Computed values

- orthorhombic TiV₂NbO₈ in Immm: SevenNet-0 (machine-learned potential) unit cell volume 264.6 Å³, number of atoms in the cell 24
- cubic ammonia (NH₃) in P2₁3: r2SCAN+rVV10 conventional cell volume (Z = 4) 116.8 Å³, volume per atom 7.300 Å³